Calculated properties

Q: What does r2SCAN give for Tc<sub>2</sub>Ra<sub>3</sub>O<sub>9</sub> [R-3m]?
A: The energy above hull (E<sub>hull</sub>) is 0.0 meV per atom, the cohesive energy (E<sub>coh</sub>) is 5.33 eV/atom, the DOS at E<sub>F</sub> is 0.31 per eV per atom, the γ<sub>bare</sub> is 10.2 mJ/(mol K²), the ρ<sub>calc</sub> is 8.21 g/cm^3 and the formation energy per atom including spin-orbit coupling is -2.292 eV/atom.

Q: What does r2SCAN+rVV10 give for OsLa<sub>3</sub>Cl<sub>3</sub> [P2<sub>1</sub>/m]?
A: The energy above hull (E<sub>hull</sub>) is 0.0 meV per atom, the cohesive energy (E<sub>coh</sub>) is 5.37 eV/atom, the DOS at E<sub>F</sub> is 0.12 per eV per atom, the γ<sub>bare</sub> is 1.89 mJ/(mol K²), the ρ<sub>calc</sub> is 5.54 g/cm^3 and the formation energy per atom including spin-orbit coupling is -1.751 eV/atom.

Q: What does r2SCAN give for CaHf2Zn9 [R-3m]?
A: The energy above hull (E<sub>hull</sub>) is 7 meV per atom, the cohesive energy (E<sub>coh</sub>) is 2.61 eV/atom, the DOS at E<sub>F</sub> is 0.43 per eV per atom, the γ<sub>bare</sub> is 12.2 mJ/(mol K²), the ρ<sub>calc</sub> is 8.30 g/cm^3 and the formation energy per atom including spin-orbit coupling is -0.268 eV/atom.

Task: estimate the r2SCAN+rVV10 result for Fe<sub>3</sub>La<sub>2</sub> [P-3m1].
Answer: energy above hull (E<sub>hull</sub>) 162 meV per atom, cohesive energy (E<sub>coh</sub>) 4.48 eV/atom, DOS at E<sub>F</sub> 0.93 per eV per atom, γ<sub>bare</sub> 10.95 mJ/(mol K²) and ρ<sub>calc</sub> 6.48 g/cm^3

Task: estimate the r2SCAN result for CdPdPr [P-62m].
Answer: energy above hull (E<sub>hull</sub>) 0.0 meV per atom, DOS at E<sub>F</sub> 0.68 per eV per atom, γ<sub>bare</sub> 4.80 mJ/(mol K²) and ρ<sub>calc</sub> 8.56 g/cm^3

Q: What does r2SCAN give for SnAu<sub>3</sub>La<sub>2</sub> [Pmm2]?
A: The energy above hull (E<sub>hull</sub>) is 17 meV per atom, the cohesive energy (E<sub>coh</sub>) is 4.47 eV/atom, the DOS at E<sub>F</sub> is 0.55 per eV per atom, the γ<sub>bare</sub> is 7.86 mJ/(mol K²), the ρ<sub>calc</sub> is 10.86 g/cm^3 and the formation energy per atom including spin-orbit coupling is -0.923 eV/atom.

Q: What does r2SCAN give for MnIrGa [P-62m]?
A: The energy above hull (E<sub>hull</sub>) is 0.0 meV per atom, the cohesive energy (E<sub>coh</sub>) is 4.90 eV/atom, the DOS at E<sub>F</sub> is 0.40 per eV per atom, the γ<sub>bare</sub> is 2.82 mJ/(mol K²), the ρ<sub>calc</sub> is 12.08 g/cm^3 and the formation energy per atom including spin-orbit coupling is -0.493 eV/atom.

Task: estimate the r2SCAN result for SnGa<sub>2</sub>Pd<sub>7</sub> [I4/mmm].
Answer: energy above hull (E<sub>hull</sub>) 58 meV per atom, cohesive energy (E<sub>coh</sub>) 4.29 eV/atom, DOS at E<sub>F</sub> 0.24 per eV per atom, γ<sub>bare</sub> 5.6 mJ/(mol K²), ρ<sub>calc</sub> 10.3 g/cm^3 and formation energy per atom including spin-orbit coupling -0.524 eV/atom

Task: estimate the r2SCAN result for Sn<sub>2</sub>GaLa [P4/mmm].
Answer: energy above hull (E<sub>hull</sub>) 53 meV per atom, cohesive energy (E<sub>coh</sub>) 3.88 eV/atom, DOS at E<sub>F</sub> 0.36 per eV per atom, γ<sub>bare</sub> 3.40 mJ/(mol K²), ρ<sub>calc</sub> 7.18 g/cm^3 and formation energy per atom including spin-orbit coupling -0.557 eV/atom

Task: estimate the r2SCAN result for ZnNi<sub>4</sub>Y [F-43m].
Answer: energy above hull (E<sub>hull</sub>) 16 meV per atom, cohesive energy (E<sub>coh</sub>) 4.37 eV/atom, DOS at E<sub>F</sub> 0.62 per eV per atom, γ<sub>bare</sub> 8.70 mJ/(mol K²) and ρ<sub>calc</sub> 8.05 g/cm^3

Q: What does r2SCAN give for ZnY<sub>6</sub>Se<sub>3</sub>S<sub>2</sub> [C2/m]?
A: The energy above hull (E<sub>hull</sub>) is 0.0 meV per atom, the cohesive energy (E<sub>coh</sub>) is 5.17 eV/atom, the DOS at E<sub>F</sub> is 0.32 per eV per atom, the γ<sub>bare</sub> is 9.1 mJ/(mol K²) and the ρ<sub>calc</sub> is 5.34 g/cm^3.

Task: estimate the r2SCAN result for Al<sub>4</sub>PtGe [P4/mmm].
Answer: energy above hull (E<sub>hull</sub>) 0.0 meV per atom, cohesive energy (E<sub>coh</sub>) 4.49 eV/atom, DOS at E<sub>F</sub> 0.20 per eV per atom, γ<sub>bare</sub> 2.76 mJ/(mol K²), ρ<sub>calc</sub> 5.84 g/cm^3 and formation energy per atom including spin-orbit coupling -0.509 eV/atom

Q: What does r2SCAN give for Y3Pt7Cu2 [R-3m]?
A: The energy above hull (E<sub>hull</sub>) is 31 meV per atom, the cohesive energy (E<sub>coh</sub>) is 5.93 eV/atom, the DOS at E<sub>F</sub> is 0.61 per eV per atom, the γ<sub>bare</sub> is 17.2 mJ/(mol K²), the ρ<sub>calc</sub> is 13.77 g/cm^3 and the formation energy per atom including spin-orbit coupling is -0.919 eV/atom.

Q: What does r2SCAN give for La8PdCu2 [C2/m]?
A: The energy above hull (E<sub>hull</sub>) is 29 meV per atom, the cohesive energy (E<sub>coh</sub>) is 4.14 eV/atom, the DOS at E<sub>F</sub> is 0.88 per eV per atom, the γ<sub>bare</sub> is 22.9 mJ/(mol K²) and the ρ<sub>calc</sub> is 6.76 g/cm^3.

Q: What does r2SCAN give for Ir<sub>3</sub>Ca<sub>3</sub>Si<sub>8</sub> [F-43m]?
A: The energy above hull (E<sub>hull</sub>) is 98 meV per atom, the cohesive energy (E<sub>coh</sub>) is 5.25 eV/atom, the DOS at E<sub>F</sub> is 0.30 per eV per atom, the γ<sub>bare</sub> is 9.8 mJ/(mol K²), the ρ<sub>calc</sub> is 6.20 g/cm^3 and the formation energy per atom including spin-orbit coupling is -0.605 eV/atom.

Q: What does r2SCAN give for Ga<sub>2</sub>MnTi<sub>2</sub> [P4/mbm]?
A: The energy above hull (E<sub>hull</sub>) is 39 meV per atom, the cohesive energy (E<sub>coh</sub>) is 4.06 eV/atom, the DOS at E<sub>F</sub> is 0.80 per eV per atom, the γ<sub>bare</sub> is 9.40 mJ/(mol K²) and the ρ<sub>calc</sub> is 6.09 g/cm^3.